Simulation summary

trigonal K₃Mo(PO₄)₂ in P-3m1
functional: r²SCAN+U
V_zz(Mo): 0.35 ×10²¹ V/m²
η_Q(Mo): 0.21
Mo quadrupolar coupling magnitude: 0.189 MHz
frequency of the uppermost Mo NQR line: 0.056 MHz
V_zz(P): -3.70 ×10²¹ V/m²
η_Q(P): 0.00

orthorhombic MgNi₆In₆ in Immm
functional: r2SCAN
number of electrons in occupied 3d states per Ni atom: 8.9
occupied Ni 3d band centre relative to E_F: -1.74 eV
number of electrons in occupied 5s states per In atom: 1.2
occupied In 5s band centre relative to E_F: -6.02 eV
number of electrons in occupied 5p states per In atom: 2.4
occupied In 5p band centre relative to E_F: -3.71 eV

hexagonal Zr₅In in P-62m
functional: r2SCAN
N(E_F): 0.72 per eV per atom

rhombohedral Tl₂U₃HfO₁₂ in R-3m
functional: r2SCAN
number of electrons in occupied 5f states per U atom: 2.4
mean energy of the filled uranium 5f states measured from the valence band edge: -1.88 eV
number of electrons in occupied 5d states per Hf atom: 1.6
mean energy of the filled hafnium 5d states measured from the valence band edge: -3.13 eV
number of electrons in occupied 2p states per O atom: 4.6
mean energy of the filled oxygen 2p states measured from the valence band edge: -2.03 eV

crystalline HfNbN2 on amorphous Al2O3 with 2 O/nm² between them
functional: r²SCAN with HSE06 band edges
remark: a learned potential made the glass; doubtful
Schottky barrier height for holes: 4.199 eV

monoclinic PbB₂O₄ in P2₁/c
functional: r2SCAN
average volume per atom: 11 Å^3/atom

tetragonal CrTiSbO₆ in P4₂nm
functional: r²SCAN+U
theoretical band gap: 2.1 eV

cubic CaPd₂Bi in Fm-3m
functional: r2SCAN
N(E_F): 0.42 per eV per atom

CaAlSi2 in P-3m1
functional: r2SCAN
average volume per atom: 21 Å^3/atom

orthorhombic Ba₂BiSbS₅ in Cmc2₁
functional: r²SCAN+rVV10
total DOS at the Fermi energy calculated with SOC: 0.03 per eV per atom

Rb3U4O12 in R-3m
functional: r²SCAN+U
enthalpy of formation: -3.1 eV atom⁻¹

tetragonal Ag₃Hg₂In₃Te₈ in P-4
functional: r²SCAN+rVV10
average volume per atom: 34 Å^3/atom